Simulation summary

At the PET-OMAD-S+D3(BJ) (machine-learned potential) level, In2GaAl3P3As3 (Cm) shows a conventional cell volume (Z = 2) of 540.6 Å³ and a volume per atom of 22.53 Å³.
At the DFT (PBE) level, rock-salt YS (Fm-3m) shows a cell volume V (8 atoms) of 168.3 Å³ and a volume per atom of 21.04 Å³.
At the DFT (r2SCAN) level, InBiO4 (C2/c) shows a unit cell volume of 302.8 Å³ and a number of formula units Z of 4.
According to r2SCAN+rVV10, RbCdAuS2 (rubidium cadmium gold sulfide) (P2/c) has a cell volume (Z = 2) of 266.6 Å³.
At the SevenNet-l3i5 (machine-learned potential) level, the Ir-Co-Ag compound IrCo4Ag3 (P3m1) shows a unit cell volume of 113.1 Å³ and a number of formula units Z of 1.
At the PET-OMAD-S (machine-learned potential) level, La2PtGe3 (lanthanum platinum germanide) (Imm2) shows a volume of the conventional unit cell of 270.6 Å³ and a number of formula units Z of 2.
At the DFT (r2SCAN) level, Co2PtN (cobalt platinum nitride) (Cmcm) shows a cell volume V (Z = 4) of 173.4 Å³.
At the DFT (PBEsol) level, the Ru-Rh-Ni-Al compound RuRhNiAl3 (P4mm) shows a volume of the conventional unit cell of 76.29 Å³ and a number of formula units Z of 1.
At the hybrid DFT (HSE06) level, CuBSe2 (Pna2_1) shows a volume of the conventional unit cell (Z = 4) of 272.5 Å³.
At the DFT (r2SCAN) level, LaBi3O4S2 (P21) shows a unit cell volume (20 atoms) of 366.2 Å³ and a volume per atom of 18.31 Å³.
At the PET-OMat-S (machine-learned potential) level, Ge2ZrSiO6 (Pmm2) shows a unit cell volume of 128.1 Å³, a number of formula units Z of 1 and a volume per atom of 12.81 Å³.
According to BEEF-vdW, LiSe5S3 (P1) (remark: doubtful: this method may have relaxed the cell to another structure than the given one) has a unit cell volume (Z = 1) of 238.5 Å³ and a volume per atom of 26.50 Å³.
According to r2SCAN+rVV10, BiP2O6F (P2_1/m) has a cell volume of 279.0 Å³ and a number of formula units Z of 2.
At the MACE-MPA-0 (machine-learned potential) level, CaO2 (calcium peroxide) (Pna2_1) shows a unit cell volume (Z = 4) of 154.1 Å³.
At the DFT (r2SCAN) level, MgAl4SiP6 (I2_12_12_1) shows a unit-cell volume of 987.8 Å³ and a number of formula units Z of 4.
According to BEEF-vdW, the Tl-Bi compound Tl4Bi (P-3m1) has a unit cell volume (Z = 1) of 167.2 Å³.